Ba4B2ON4 [Cmce], N antisite on the B site, growth conditions giving the lowest defect formation energy by r²SCAN with HSE06 band edges (remark: further charges may be stable) => defect formation energy at the valence band maximum (q = +2) -2.02 eV, defect formation energy at the valence band maximum (q = +1) -0.32 eV, defect formation energy at the valence band maximum (q = 0) 1.44 eV, defect formation energy at the valence band maximum (q = -1) 4.63 eV, defect formation energy at the valence band maximum (q = -2) 7.95 eV
Ag2BaP4 [Fddd] by HSE => computed band gap 0.00 eV
ZnMg2Te3 [Cc], Zn vacancy by r²SCAN+rVV10 with HSE06 band edges => trap level E_t − E_v (1−/2−) 1.31 eV, trap depth E_c − E_t (1−/2−) 1.62 eV
Nb3SeI4Br3 [P3m1] by HSE => computed band gap 1.49 eV
Zr8C4N3 [C2/m] by r²SCAN+rVV10 => width of the hyperbolic energy window 0.00 eV, C*_ab 14, L* value 73, colour coordinate a* 2, b* component in CIE L*a*b* color space 13, smallest principal plasma frequency ħω_p 3.42 eV
InCu2Tb2 [P4/mbm] by r²SCAN => 11 component of the elastic stiffness tensor in Voigt notation 114 GPa, 12 component of the elastic stiffness tensor in Voigt notation 59.8 GPa, 13 component of the elastic stiffness tensor in Voigt notation 63.2 GPa, 33 component of the elastic stiffness tensor in Voigt notation 103 GPa, 44 component of the elastic stiffness tensor in Voigt notation 42.0 GPa, 66 component of the elastic stiffness tensor in Voigt notation 33.0 GPa
AlAsO4 [I-4], conduction-band electrons by HSE06 + spin-orbit coupling => thermoelectric power at 900 K and a carrier density of 1e+18 cm⁻³ -557 uV/K, thermoelectric power at 900 K and a carrier density of 1e+19 cm⁻³ -360 uV/K, thermoelectric power at 900 K and a carrier density of 1e+20 cm⁻³ -175 uV/K
Ca2GeS4 [P21] by r²SCAN => Ge 4s electron count per atom (filled states) 1.2, occupied Ge 4s band centre relative to the VBM -9.88 eV, Ge 4p electron count per atom (filled states) 2.3, S 3p electron count per atom (filled states) 5.0, occupied S 3p band centre relative to the VBM -1.79 eV
PdNb3Ti6 [P21/m] by r²SCAN => closest Ti–Pd contact distance 2.72 angstrom, closest Ti–Nb contact distance 2.74 angstrom, closest Ti–Ti contact distance 2.79 angstrom
CuNi2O4 [C2/c] by HSE => largest local moment 1.69 Bohr magnetons, μ_0M_s 0.00 T, FM stabilisation energy against the most favourable competing order -54 meV per magnetic atom
wurtzite GaN [P63mc], complex formed by a Sc atom occupying a Ga lattice site and a Ga self-interstitial by HSE (remark: Sc_Ga–Ga_i(+1) has rearranged away from the named sites; the host may rearrange around Sc_Ga–Ga_i(-1)) => trap level E_t − E_v (1+/1−) 2.98 eV, trap depth E_c − E_t (1+/1−) 0.22 eV
ScRhCu2 [P4/mmm] by r²SCAN (remark: without LO-TO splitting) => highest-frequency Γ mode without LO–TO splitting 258 1/cm